DFT results

Be5Te3Se2 in I-4m2
functional: r2SCAN shifted to the HSE06 gap
theoretical excess of the optical onset over the energy gap: 1.28 eV
direct-transition absorption onset at α = 10 × 10⁴ cm⁻¹: 4.72 eV
α_direct at λ = 589 nm: 0.00 per μm
ideal solar cell efficiency η (thickness L = 0.5 μm, direct absorption): 0.9 %